First-principles data

crystal  space group  system  method  median free path of the heat carriers [nm]  v_median of heat-carrying phonons [km/s]  κ-weighted median phonon relaxation time [ps]
ilmenite-type SnMnO3  -  temp. 600 K  r²SCAN+U  26  3.1  6.4
strontium silver arsenide (SrAgAs)  #194  temp. 300 K  DFT (r2SCAN)  16  2.0  9.3
strontium calcium arsenide (SrCa8As6)  #148  temp. 600 K  r²SCAN+rVV10  12  2.9  3.2
EuSnF7  P21  at 300 K  DFT (r2SCAN)  1.2  1.8  0.74
copper chromium sulfide (Cu2CrS4)  #111  temp. 300 K  r²SCAN+rVV10  46  2.9  16
Al2SnB2O6F2  #141  temp. 600 K  DFT (r2SCAN)  18  2.5  5.9
Mg6CdZnO8  P4/mmm  at 600 K  DFT (r2SCAN)  26  4.5  6.9
strontium gold phosphide (SrAu2P4)  #70  temp. 600 K  DFT (r2SCAN)  3.4  1.7  2.0
Pd2P2O7  #15  temp. 300 K  DFT (r2SCAN)  73  3.1  21
SbSiSe3  #148  temp. 300 K  r²SCAN+rVV10  27  1.9  15
potassium platinum carbide (K2PtC2)  #164  temp. 600 K  DFT (r2SCAN)  11  5.6  3.7
strontium indium phosphide (Sr3In2P4)  #58  temp. 300 K  r²SCAN+rVV10  43  2.4  14
MgIn2VO6  P1  at 600 K  r²SCAN+U  29  3.4  7.7
tetragonal VNdO4  -  temp. 300 K  DFT (r2SCAN)  46  3.5  12
copper zinc fluoride (CuZn2F8)  #12  temp. 300 K  DFT (r2SCAN)  12  2.3  3.5
NiGa(BO3)2  P-1  at 300 K  r²SCAN+U  35  4.3  7.2
SrB2S4  #14  temp. 600 K  DFT (r2SCAN)  7.5  2.3  3.3
h-BN  -  temp. 600 K  r²SCAN+rVV10  31  11  2.6
Bi2Te3  R3m  at 300 K  r²SCAN+rVV10  50  1.4  34
HoSI  #59  temp. 300 K  r²SCAN+rVV10  12  1.6  9.0
barium strontium calcium telluride (BaSrCa2Te4)  #10  temp. 600 K  r²SCAN+rVV10  17  1.8  8.3
indium telluride (In4Te3)  #58  temp. 300 K  r²SCAN+rVV10  29  1.4  18
Li2B2O8H4  #14  temp. 300 K  r²SCAN+rVV10  19  3.6  4.7
strontium indium rhodium oxide (Sr2InRh3O8)  #160  temp. 600 K  DFT (r2SCAN)  3.1  2.8  1.1